Simulation summary

Calculations on Ca2TiRuO6 (P4/mmm) with PET-OMat-S (machine-learned potential) yield a conventional cell volume (Z = 1) of 118.2 Å³ and a volume per atom of 11.82 Å³.
Calculations on BaGa2SnSe6 (P1, no. 1) with r2SCAN+rVV10 yield a conventional cell volume of 276.8 Å³, a number of formula units Z of 1 and a volume per atom of 27.68 Å³.
With r2SCAN+rVV10, we obtain for BaTa2S4 (P222_1, no. 17) a conventional cell volume of 616.3 Å³ and a number of atoms in the cell of 28.
Calculations on LaGeN2F (Cmcm, no. 63) with r²SCAN yield a conventional cell volume of 318.6 Å³ and a number of formula units Z of 4.
Calculations on Ba3ZrHf2O9 (Cmmm, no. 65) with GGA-PBE yield a conventional cell volume (30 atoms) of 448.6 Å³.
With optB86b-vdW, we obtain for Nb2SeS3 (Pm) a conventional cell volume (6 atoms) of 120.2 Å³.
Calculations on AuSbTe (C2/m) with GGA-PBEsol yield a conventional cell volume of 303.2 Å³ and a number of formula units Z of 4.
Calculations on In3AlN4 (Cm, no. 8) with BLYP+D3 yield a conventional cell volume of 237.2 Å³, a number of formula units Z of 2 and a volume per atom of 14.82 Å³.
With GGA-PBEsol, we obtain for Mn2RuGa (P4/mmm) a conventional cell volume of 51.49 Å³ and a number of atoms in the cell of 4.
Calculations on MgCu2GeTe4 (I-42m, no. 121) with PET-OMat-S (machine-learned potential) yield a conventional cell volume (16 atoms) of 466.5 Å³.
With r²SCAN, we obtain for La7Zn3N2 (Cmmm, no. 65) a conventional cell volume (24 atoms) of 623.3 Å³.
With r²SCAN, we obtain for La7Zn (Fm-3m, no. 225) a conventional cell volume of 1056 Å³, a number of atoms in the cell of 32 and a volume per atom of 33.01 Å³.
With GGA-PBEsol, we obtain for CsCaH2F (P4/mmm, no. 123) a conventional cell volume (Z = 1) of 92.38 Å³ and a volume per atom of 18.48 Å³.
Calculations on LiBaGaP2 (I-4m2, no. 119) with PBE+D3 yield a conventional cell volume (10 atoms) of 210.7 Å³.
Calculations on rock-salt LaS (Fm-3m) with GGA-PBE yield a conventional cell volume (Z = 4) of 204.1 Å³.
Calculations on CuMn2O3 (Cm) with HSE yield a conventional cell volume of 146.8 Å³, a number of atoms in the cell of 12 and a volume per atom of 12.23 Å³.
Calculations on Cu4CdSnS6 (P2/m) with HSE12s yield a conventional cell volume (Z = 1) of 216.9 Å³ and a volume per atom of 18.08 Å³.
Calculations on Ir3Si4 (I4_122, no. 98) with GGA-PBEsol yield a conventional cell volume of 413.8 Å³ and a number of atoms in the cell of 28.
Calculations on In2Ga5P7 (R3m) with GFN1-xTB (tight binding) yield a conventional cell volume (hexagonal axes, 42 atoms) of 977.4 Å³.
Calculations on LiRh (P-6m2, no. 187) with r²SCAN yield a conventional cell volume of 26.24 Å³ and a number of atoms in the cell of 2.
With r²SCAN, we obtain for lead zirconate titanate 50/50 (P4/mmm, no. 123) a conventional cell volume of 133.4 Å³, a number of atoms in the cell of 10 and a volume per atom of 13.34 Å³.
Calculations on V4WC4P (R-3m, no. 166) with optB86b-vdW yield a conventional cell volume (hexagonal axes) of 305.8 Å³ and a number of atoms in the cell of 30.
With r2SCAN+U, we obtain for zinc iodate (P2_1, no. 4) a conventional cell volume (Z = 2) of 267.8 Å³.
Calculations on TiO2 (Pna21) with LDA yield a conventional cell volume of 285.9 Å³, a number of atoms in the cell of 12 and a volume per atom of 23.83 Å³.
Calculations on SrMn2F6 (C2/m, no. 12) with r2SCAN+U yield a conventional cell volume of 284.8 Å³ and a number of atoms in the cell of 18.
With r²SCAN, we obtain for LiCuFeF6 (C2) a conventional cell volume (Z = 2) of 203.8 Å³.
With r²SCAN, we obtain for zhangpeishanite (BaFCl) a conventional cell volume (Z = 2) of 139.9 Å³.
Calculations on strontium yttrium niobate (P2_1/c, no. 14) with r2SCAN+rVV10 yield a conventional cell volume (Z = 2) of 279.4 Å³.
Calculations on Rb2NaMnH6 (Fm-3m, no. 225) with r²SCAN yield a conventional cell volume (Z = 4) of 593.6 Å³.
Calculations on dicobalt trioxide (Ia-3, no. 206) with vdW-DF-C09 yield a conventional cell volume of 696.8 Å³ and a number of formula units Z of 16.
With r²SCAN, we obtain for Y8ON7 (Fm-3m, no. 225) a conventional cell volume of 929.3 Å³ and a number of formula units Z of 4.
With r²SCAN, we obtain for Al2SnTe4 (I4) a conventional cell volume (14 atoms) of 465.5 Å³.